Calculated properties

[r²SCAN+U] ordered K0.5Li0.5PuO2 in No. 63: onset of opposite-spin states below the top of the valence band = 2.89 eV, spin splitting between the conduction band edges = 0.91 eV